First-principles data

Within r²SCAN+rVV10, R-3 YI3(0001) on P63/mmc BN(0001) is found to have a work of separation of 0.24 J/m², a shortest distance across of 3.81 Å and an interface dipole of 0.13 eV.

Within r²SCAN+rVV10, the La2Zr2O7 (110) (Fd-3m)/ZnSe (110) (F-43m) interface is found to have a work of separation of 0.70 J/m², a shortest distance across of 1.95 Å and an interface dipole of -1.50 eV.

Within r²SCAN+rVV10, Pm-3m ScAl3(111) on Fm-3m RbH(100) (remark: this method failed a lab check: work of separation) is found to have a work of separation of 0.55 J/m².

Within r²SCAN+rVV10, P6/mmm ThIr5(0001) on P6/mmm TaB2(0001) is found to have a work of separation of 6.49 J/m², a shortest distance across of 2.62 Å and a contact potential of 0.51 eV.

Within r²SCAN+rVV10, the TiS3 (001) (P2_1/m)/Cs2PtC2 (10-10) (P-3m1) interface is found to have a work of separation of 0.416 J/m², a shortest distance across of 3.48 Å and an interface dipole of 2.97 eV.

Within r²SCAN+rVV10, P-4m2 HgCdTe2(100) [zincblende (110)] on P-43m Cu3NbSe4(110) is found to have a work of separation of 0.514 J/m², a shortest distance across of 2.48 Å and an interface dipole of 0.0183 eV.

Within r²SCAN+rVV10, the SnO2 (100) (P4_2/mnm)/TmN (100) (Fm-3m) interface is found to have a work of separation of 0.95 J/m², a shortest distance across of 2.37 Å and an interface dipole of 2.08 eV.

Within r²SCAN+rVV10, I4mm BaSrTi2O6(110) [perovskite (100)] on Pnma BaCO3(101) is found to have a work of separation of 0.92 J/m² and a shortest distance across of 2.05 Å.

the Be (0001)/MgO (001) interface was studied in r²SCAN+rVV10 (remark: this method failed a lab check: a work of adhesion's change between two substrates), where its work of separation equals 0.42 J/m², its work of adhesion (at most twice the metal's surface energy) equals 0.42 J/m² and its contact angle equals 142 degrees.

Within r²SCAN+rVV10, the TaN (11-20) (P-6m2)/HfZrO4 (102) (P2_1) [ferroelectric hafnia (210)] interface (remark: this method failed a lab check: work of separation) is found to have a work of separation of 2.28 J/m².

the Y2C (0001) (R-3m)/Th (111) (Fm-3m) interface was studied in r²SCAN+rVV10, where its work of separation equals 2.10 J/m², its shortest distance across equals 3.72 Å and its contact potential equals 0.514 eV.

Within r²SCAN+rVV10, the ZnTe (110) (F-43m)/BaSnO3 (100) (Pm-3m) interface is found to have a work of separation of 0.720 J/m², a shortest distance across of 2.01 Å and an interface dipole of 0.978 eV.

R-3m TlErS2(0001) on R-3m NaLuS2(0001) was studied in r²SCAN+rVV10, where its work of separation equals 0.898 J/m², its shortest distance across equals 2.99 Å and its interface dipole equals 1.81 eV.

Within r²SCAN+rVV10, Pb(111) on WO2(100) (tugarinovite structure) is found to have a work of separation of 0.78 J/m², a work of adhesion (at most twice the metal's surface energy) of 0.78 J/m², a contact angle of 48 degrees and a spacing of 2.32 Å.

F-43m AlSb(110) on R3c BiAlO3(11-20) was studied in r²SCAN+rVV10, where its work of separation equals 1.40 J/m², its shortest distance across equals 1.74 Å and its interface dipole equals 1.26 eV.

the Sn (100) (I4_1/amd)/Ti3InN (110) (Pm-3m) interface was studied in r²SCAN+rVV10, where its work of separation equals 3.10 J/m², its shortest distance across equals 2.79 Å and its contact potential equals 0.590 eV.

Within r²SCAN+rVV10, the YB4 (110) (P4/mbm)/Hf (10-10) (P6_3/mmc) interface is found to have a work of separation of 4.20 J/m², a shortest distance across of 2.33 Å and a contact potential of 0.77 eV.

the LaCrO3 (001) (Pnma)/LaAlO3 (10-14) (R-3c) interface was studied in r²SCAN+rVV10, where its work of separation equals 3.87 J/m², its shortest distance across equals 1.89 Å and its interface dipole equals -0.12 eV.

the K (111) (Im-3m)/ZnS (10-10) (P6_3mc) [4H polytype] interface, lattice match 3 was studied in r²SCAN+rVV10 (remark: this method failed a lab check: work of separation), where its work of separation equals 0.855 J/m².

Within r²SCAN+rVV10, I4/mcm CuAl2(101) on Ia-3 La2O3(110) (remark: this method failed a lab check: work of separation) is found to have a work of separation of 1.50 J/m².

Within r²SCAN+rVV10, the InI (001) (Cmcm)/GaAs (110) (F-43m) interface is found to have a work of separation of 0.520 J/m², a shortest distance across of 2.75 Å and an interface dipole of -0.668 eV.

the Ag2BaS2 (10-11) (P-3m1)/Mg3Sb2 (10-11) (P-3m1) interface was studied in r²SCAN+rVV10, where its work of separation equals 0.944 J/m², its shortest distance across equals 2.50 Å and its interface dipole equals -0.640 eV.

Within r²SCAN+rVV10, the FePt (101) (P4/mmm)/PtCoO2 (01-12) (R-3m) interface is found to have a work of separation of 2.68 J/m², a shortest distance across of 1.90 Å and a contact potential of -0.26 eV.

the TiCoSb (100) (F-43m)/CuAlO2 (10-10) (P6_3/mmc) interface was studied in r²SCAN+rVV10, where its work of separation equals 1.04 J/m², its shortest distance across equals 1.91 Å and its interface dipole equals -0.0323 eV.

Im-3m Mo(111) on Fm-3m CaF2(111) was studied in r²SCAN+rVV10 (remark: this method failed a lab check: work of separation), where its work of separation equals 0.628 J/m².

Within r²SCAN+rVV10, the V3B4 (112) (Immm)/RbYS2 (0001) (R-3m) interface (remark: this method failed a lab check: work of separation) is found to have a work of separation of 0.377 J/m².

the ZnRh2O4 (100) (Fd-3m)/SnSe (010) (Cmcm) interface was studied in r²SCAN+rVV10, where its work of separation equals 1.64 J/m², its shortest distance across equals 2.04 Å and its interface dipole equals 0.75 eV.

Within r²SCAN+rVV10, the InP (110) (F-43m)/ZnSiAs2 (101) (I-42d) interface is found to have a work of separation of 0.94 J/m², a shortest distance across of 2.24 Å and an interface dipole of 0.05 eV.

the TaIrTe4 (001) (Pmn2_1)/Cu (100) (Fm-3m) interface was studied in r²SCAN+rVV10, where its work of separation equals 1.09 J/m², its shortest distance across equals 2.48 Å and its contact potential equals -0.0465 eV.

Within r²SCAN+rVV10, Cd(0001) on ZnAl2O4(001) (spinel structure) (remark: this method failed a lab check: a work of adhesion's change between two substrates) is found to have a work of separation of 0.51 J/m², a work of adhesion (at most twice the metal's surface energy) of 0.51 J/m² and a contact angle of 84 degrees.

the V (100) (Im-3m)/TbMg (100) (Pm-3m) interface was studied in r²SCAN+rVV10, where its work of separation equals 2.68 J/m², its shortest distance across equals 2.72 Å and its contact potential equals 0.88 eV.

the Pd (001)/Si2N2O (110) interface was studied in r²SCAN+rVV10 (remark: this method failed its lab check), where its work of separation equals 2.00 J/m², its work of adhesion (at most twice the metal's surface energy) equals 2.00 J/m² and its contact angle equals 93 degrees.